DFT results

Crystal & Symmetry & System & Functional & Zero phonon line (electron capture at charge +2) [eV] & Relaxation energy (electron capture at charge +2) [eV] & Mean phonon energy (electron capture at charge +2) [meV] & Lower bound on the Huang Rhys factor (electron capture at charge +2) & Classical barrier to nonradiative capture (electron capture at charge +2) [eV] & Emission peak if radiative (electron capture at charge +2) [eV] \\
\hline
Hf3O3N2 & No. 8 & V_O, Wyck. 2a, frac. coords. 0.91 0 0.82 & r²SCAN with HSE06 band edges & 2.48 & 0.99 & 46 & 21.5 & 0.56 & 1.49 \\